DFT results

[r2SCAN + SOC] CaCo4P2 (P42/mnm, tetragonal): orbital moment per Co atom (M ∥ c) = 0.068 μB, orbital magnetic moment of cobalt with spins along the a axis = 0.048 μB
[r2SCAN + SOC] Ag2TiV2S6 (C2/m, monoclinic): Ti orbital moment for magnetization along the b axis = -0.004 μB, V orbital moment for magnetization along the b axis = -0.025 μB
[r2SCAN + SOC] Hf4Fe3Ni (Pmmm): orbital moment per Ni atom (M ∥ c) = 0.043 μB, Ni orbital moment for magnetization along the b axis = 0.039 μB
[r2SCAN + SOC] BaLaMnSe4 (Cmcm, orthorhombic): La orbital moment for magnetization along the b axis = -0.001 μB, orbital moment per La atom (M ∥ c) = -0.004 μB
[r2SCAN + SOC] bismuth cuprate (I4cm, tetragonal): orbital moment per Cu atom (M ∥ c) = 0.077 μB, orbital moment per O atom (M ∥ c) = -0.004 μB, orbital magnetic moment of copper with spins along the a axis = 0.023 μB, orbital magnetic moment of oxygen with spins along the a axis = -0.001 μB
[r2SCAN + SOC] CrRhAs2 (Pmn21, orthorhombic): orbital moment per Rh atom (M ∥ c) = 0.005 μB, Rh orbital moment for magnetization along the b axis = 0.006 μB
[r2SCAN + SOC] CrPd2Pt5 (I4/mmm, tetragonal): orbital magnetic moment of chromium with spins along [110] = 0.123 μB, orbital moment per Cr atom (M ∥ c) = 0.098 μB
[r2SCAN + SOC] NiPdAu (P4/nmm, tetragonal): orbital moment per Ni atom (M ∥ c) = 0.053 μB, orbital magnetic moment of nickel with spins along the a axis = 0.057 μB
[r2SCAN + SOC] LaNi4Pt (Cmmm, orthorhombic): orbital magnetic moment of platinum with spins along the a axis = 0.047 μB, orbital moment per Pt atom (M ∥ c) = 0.035 μB
[r2SCAN + SOC] LaFe2GeC (Cmcm, orthorhombic): Fe orbital moment for magnetization along the b axis = 0.058 μB
[r2SCAN + SOC] Mg2Co3Ga (P63/mmc, hexagonal): orbital moment per Co atom (M ∥ c) = 0.080 μB, orbital magnetic moment of cobalt with spins along the a axis = 0.061 μB
[r2SCAN + SOC] Y2Fe3Ni (R-3m, rhombohedral): orbital moment per Ni atom (M ∥ c) = 0.049 μB, orbital magnetic moment of nickel with spins along the a axis = 0.052 μB
[r2SCAN + SOC] MnRhZnGa (F-43m, cubic): orbital magnetic moment of manganese with spins along the a axis = 0.013 μB, orbital magnetic moment of rhodium with spins along the a axis = 0.002 μB
[r2SCAN + SOC] Nb2Fe21B6 (Fm-3m, cubic): orbital magnetic moment of niobium with spins along the a axis = -0.023 μB